First-principles data

Compound; Symmetry; Method; Lowest polar vibration [cm⁻¹]
KO₃; I4/mcm; derived from displacements and Berry phases for the dielectric response (r2SCAN); 125